Simulation summary

Hf₈Ni₄AsP₃ [Cm, No. 8] by r2SCAN → volume of the unit cell 522.4 Å³, number of formula units Z 2
Ni₃Si (trinickel silicide) [I4/mmm, No. 139] by r2SCAN → unit cell volume 83.52 Å³, number of atoms in the cell 8
Ba₈Cr₇AsF₄₀ [P1, No. 1] by r²SCAN+U → unit cell volume 794.1 Å³, number of atoms in the cell 56
K2FeGeTe4 [I-42m] by LDA → unit cell volume 467.0 Å³, number of atoms in the cell 16
RhB (rhodium monoboride) [P-6m2, No. 187] by BLYP → volume of the unit cell 22.24 Å³, number of atoms in the cell 2
Sc₂PC [R-3m, No. 166] by r2SCAN → volume of the unit cell (hexagonal axes, 12 atoms) 186.6 Å³, volume per atom 15.55 Å³
SrZnCdF₆ [P312, No. 149] by mBEEF → cell volume 142.4 Å³, number of atoms in the cell 9, volume per atom 15.82 Å³
CdSb₂O₆ [P-31m, No. 162] by r2SCAN → volume of the conventional unit cell (9 atoms) 115.6 Å³, volume per atom 12.85 Å³